When kesterite CuAgZnSnS4 is calculated with B3PW91, the energy of mixing from Cu2ZnSnS4 and Ag2ZnSnS4 in the I-42m structure is 6.550 meV/atom.